Calculated properties

strontium calcium phosphide Sr2CaP2 (Ibam, #72) by r2SCAN+rVV10 -> m_e* 0.56 m₀
sodium yttrium gallium chloride Na2YGaCl6 (R3, #146) by r2SCAN+rVV10 -> m_e* 2.80 m₀
InAl4As4Sb (R3m, #160) by LAK (remark: doubtful) -> m_e* 0.37 m₀
C12H14CaN2O8 (C2/m) by r2SCAN+rVV10 -> m_e* 15.00 m₀
ZrSeSBr2 (P-1, #2) by r2SCAN+rVV10 -> m_e* 4.10 m₀
cesium thallium gold sulfide Cs3TlAu6S5 (P31m, #157) by r2SCAN+rVV10 -> m_e* 0.90 m₀
n-butane (C4H10), (001)-plane biaxial strain: -1.2% by MGGAC (remark: doubtful) -> m_e* 2.21 m₀
LiLa2CrO6 (P-1) by r2SCAN+U -> m_e* 8.60 m₀